DFT results

We ran DD-RSH-CAM on the H_i defect in chalcopyrite GaAs0.5P0.5 [I-42d, tetragonal] and found that its transition level above valence band (+1/-1) is 1.16 eV and its transition level below conduction band (+1/-1) is 0.97 eV.